Computed values

[r2SCAN meta-GGA] Pr2NpO6 (Pnnm): site moments without 4f moments (Np) = 0.98 μB